First-principles data

r2SCAN with HSE06 band edges run on BaAgSF (P4/nmm, #129), missing sulfur atom (remark: further charges may be stable) finished: emission width at 300 K (electron capture at charge +2) = 0.50 eV
r2SCAN+rVV10 with HSE06 band edges run on KCu₂NbSe₄ (Ama2, #40), holmium replacing copper, site multiplicity 4, Wyckoff letter b, coordinates 0.25, 0.39, 0.25 (remark: further charges may be stable) finished: emission width at 300 K (electron capture at charge +2) = 0.29 eV
r2SCAN+rVV10 with HSE06 band edges run on Rb₂Mg₅As₄ (Cmcm, #63), carbon replacing arsenic, on the 8g position, fractional coordinates 0.16, 0.75, 0.25 (remark: further charges may be stable) finished: emission width at 300 K (electron capture at charge 0) = 0.35 eV
r2SCAN+rVV10 with HSE06 band edges run on Sc₂TeS₂ (Immm, #71), zirconium replacing scandium (remark: further charges may be stable) finished: emission width at 300 K (hole capture at charge 0) = 0.25 eV
r2SCAN with HSE06 band edges run on half-Heusler HfCoSb, nitrogen replacing antimony (remark: further charges may be stable) finished: emission width at 300 K (hole capture at charge -2) = 0.24 eV
r2SCAN+rVV10 with HSE06 band edges run on Ge₄SeS₃ (P1̄, #2), fluorine replacing sulfur, 2i position, fractional coordinates 0.3, 0.81, 0.85 finished: emission width at 300 K (electron capture at charge 0) = 0.26 eV
r2SCAN+rVV10 with HSE06 band edges run on SrS₃ (Aea2, #41), hydrogen at an interstitial site finished: emission width at 300 K (electron capture at charge 0) = 0.41 eV
r2SCAN with HSE06 band edges run on LaPdSbO6 (P312), W on Sb's site finished: emission width at 300 K (hole capture at charge 0) = 0.66 eV